- Ta2O5 [Cmcm], at 600 K: r2SCAN cubic anharmonic force as a percentage of the harmonic force at classical thermal displacements 20, 100 × τ_4ph⁻¹/τ_total⁻¹ for heat-carrying modes 22, percentage contribution of tunneling to thermal conductivity 15
- CoAsS [P2₁3]: r2SCAN frequency of the most intense Raman mode 261 cm-1, area fraction of the most intense Raman line in per cent 31, scattering efficiency of the strongest Raman line 5300 ×10⁻⁹ per cm per sr, total Raman scattering efficiency S 17000 ×10⁻⁹ per cm per sr, average electronic dielectric constant 18.80
- chalcopyrite SnZnAs₂(001) slab [I4̄2d], terminated by a half layer of As, with ZnSn beneath: r²SCAN+rVV10 displacement of surface arsenic atoms away from the middle of the slab 0.07 Å
- Bi₂OSe₂ [P4/nmm]: r²SCAN + SOC (remark: The undoped crystal's own electrons and holes change the coefficient by 10 μV/K or more up to 10¹⁹ per cm³ at 600 K and up to 10²⁰ at 900 K, and the second set's often at heavier doping and lower temperature too. Those values, of which some even have their sign reversed, hang on the gap, and on giving electrons and holes the same relaxation time. r2SCAN usually makes a gap too narrow. HSE06 gives these bands a gap of 0.48 eV) σ_a/τ (undoped, 300 K) 0.0083 ×10¹⁸ per Ω m s, σ_a/τ (undoped, 600 K) 0.65 ×10¹⁸ per Ω m s, σ_a/τ (undoped, 900 K) 3.3 ×10¹⁸ per Ω m s, σ_cc/τ at zero doping and T = 300 K 1.7e-05 ×10¹⁸ per Ω m s, σ_cc/τ at zero doping and T = 600 K 0.0012 ×10¹⁸ per Ω m s, σ_cc/τ at zero doping and T = 900 K 0.013 ×10¹⁸ per Ω m s
- FeIr2Zn2 [I4/mmm], (001) surface: learned potential, on a structure that it relaxed and DFT didn't ΔE_H* (MLFF energy and relaxation, not DFT-relaxed) 0.05 eV
- Al₄Y₁₀Ge₁₁ [C2/m]: r2SCAN average volume per atom 21.4 Å3/atom
- Nb₈SrO₁₄ [Pbam], point defect Niᵢ: r2SCAN (remark: may include the filling of a band) binding energy of a single interstitial Ni atom -2.39 eV
- zinc-blende ZnSe, V_Zn-N_Se complex: HSE06 (remark: N_Se–v_Zn can rearrange into a lower defect) association energy (energy released on pairing) for E_F = E_v + E_g/2 -0.43 eV, association energy (energy released on pairing) for n-type limit, E_F = E_c -1.61 eV
- chalcopyrite GaCuS₂, biaxial ε_∥ = -0.75%, (001) plane: HSE06 lowest q = 0 optical phonon frequency ν_opt (minus sign if imaginary) 81.04 cm-1
- 1L-WSi₂N₄/1L-MoTe₂: HSE06 with r²SCAN's spin-orbit shift theoretical band gap of MoTe₂ 1.37 eV, theoretical band gap of WSi₂N₄ 2.73 eV
- C13H14ClN3O2 [P21]: r²SCAN+rVV10 number of electrons in occupied 2p states per C atom 2.8, normalized first moment of the occupied C 2p projected density of states about the VBM -4.91 eV, number of electrons in occupied 1s states per H atom 0.7, normalized first moment of the occupied H 1s projected density of states about the VBM -5.19 eV, number of electrons in occupied 2p states per O atom 4.7, normalized first moment of the occupied O 2p projected density of states about the VBM -3.67 eV
- Cu3SbSe3 [Pnma], N on Se's site, site 4c at 0.01 0.25 0.36: r²SCAN with HSE06 band edges trap level E_t − E_v (0/1-) 0.03 eV, trap depth E_c − E_t (0/1-) 1.29 eV
- C₁₁H₉Cl₂N₃O₄ [P1̄]: r²SCAN+rVV10 shifted to the HSE06 gap theoretical blueshift of the absorption onset from the bandgap 0.11 eV, energy at which direct absorption first reaches 10 per micrometre 2.23 eV, direct contribution to the absorption coefficient at 589 nm 0.13 per μm, ideal solar conversion efficiency of a 0.5 micron thick PV cell without phonon-assisted absorption 16.9 %
- Cu₃PSe₄ [I4̄2m], point defect O_Se, in the growth environment that most promotes this defect: r²SCAN with HSE06 band edges E_f(q = 0, E_F = E_VBM) 1.07 eV, E_f(q = -2, E_F = E_VBM) 3.67 eV
- CuTlF₅ [C2/c]: HSE06 theoretical bandgap 3.25 eV
- PdCu₂Cs₂Br₆ [C2/m]: r²SCAN+rVV10 shifted to the HSE06 gap refractive index at 589 nm in a direction 5° from the a axis 1.95, index of refraction along b at a wavelength of 589 nm 3.60, principal refractive index at 589 nm (axis nearly normal to the ab plane) 3.01
- LaNiSi [I41md]: r2SCAN magnitude of the Ni quadrupole coupling constant 24.5 MHz, highest Ni NQR frequency 12.4 MHz, electric field gradient V_zz at Si 1.53 ×10²¹ V/m², (V_xx − V_yy)/V_zz at the Si site 0.29
- Sr2HfS4 [Pbam], holes: r²SCAN + SOC (PF/τ)_max (300 K) 4.7 ×10¹⁰ W/(m K² s), (PF/τ)_max (600 K) 14 ×10¹⁰ W/(m K² s), (PF/τ)_max (900 K) 24 ×10¹⁰ W/(m K² s)
- non-crystalline Zn₀.₇₁Ga₀.₁₅In₀.₁₄O₁.₁₅: r²SCAN+rVV10 (remark: a learned potential made the glass; this method failed its lab check; its conductivities tend to be low) Allen-Feldman thermal conductivity at 600 K 0.841 W/(m K)
- ZrO₂ [Pnma], temperature: 300 K: r2SCAN upper cut-off frequency enclosing 50% of the integrated spectral thermal conductivity κ(ω) for 100 nm grains 121 cm-1, upper cut-off frequency enclosing 90% of the integrated spectral thermal conductivity κ(ω) for 100 nm grains 342 cm-1
- non-crystalline In₀.₇₅Zn₀.₂₅O₁.₃₈: r²SCAN+rVV10 (remark: a learned potential made the glass; this method failed its lab check; its conductivities tend to be low) κ_AF at 300 K 0.803 W/(m K), thermal diffusivity a (T = 300 K) 0.318 mm²/s
- Zr8Pd3Ag [P4/mmm]: r2SCAN ε″ (interband, 0.5 eV) 38, ε″ (interband, 0.75 eV) 47, ε″ (interband, 1 eV) 42, ε″ (interband, 1.25 eV) 29, ε″ (interband, 1.5 eV) 32, ε″ (interband, 2 eV) 27
- V₅Si₃ [I4/mcm]: r2SCAN ⟨q_Bader⟩(V) 0.77 e, ⟨q_Bader⟩(Si) -1.28 e
- K2ZrS3 [Cmcm]: r²SCAN+rVV10 ⟨q_Bader⟩(K) 0.83 e, ⟨q_Bader⟩(Zr) 2.10 e, ⟨q_Bader⟩(S) -1.26 e
- FeNi₃(100) with a MoGe₂(101) overlayer: r²SCAN+rVV10 work of separation (WoS) 3.89 J m⁻², shortest distance across the interface 2.34 Å, junction contact potential -0.14 eV
- Hg₂Mg₂SSe₃ [R3m]: EV93 hole effective mass (harmonic mean over directions) 0.256 m₀
- SnSi3 [Cm]: GFN1-xTB (tight binding) lowest q = 0 optical phonon frequency ν_opt (minus sign if imaginary) 37.88 cm-1
- α-Al₂O₃, Cuᵢ-Zn_Al complex: PBE0 (remark: the host may rearrange around Zn_Al–Cu_i(-2); Zn_Al–Cu_i can rearrange into a lower defect; the host may rearrange around Cu_i(-1)) association energy (energy released on pairing) for (Zn_Al–Cuᵢ) (q = -2) from Zn_Al (q = -1) + Cuᵢ (q = -1) 0.17 eV
- PtPd₃S₄ [P4₂/m], conduction-band electrons: HSE06 + SOC (PF/τ)_max (300 K) 8.9 ×10¹⁰ W/(m K² s), (PF/τ)_max (600 K) 25 ×10¹⁰ W/(m K² s), (PF/τ)_max (900 K) 41 ×10¹⁰ W/(m K² s)
- IrTaSi [F4̄3m], uniaxial [111] strain of -4.5%, laterally clamped: PET-MAD-S 1.6 (machine-learned potential) lowest q = 0 optical phonon frequency ν_opt (minus sign if imaginary) 215.0 cm-1
- Bi4Sb2Se4Te5 [Cm], sheet, 1 layer: r²SCAN+rVV10 (remark: doubtful) surface ionisation energy 5.41 eV
- Mg₃Ba₂H₁₀ [C2/m]: r2SCAN energy above hull (E_hull) 0.0 meV atom⁻¹, atomisation energy per atom 2.64 eV atom⁻¹, density ρ 3.12 g/cm³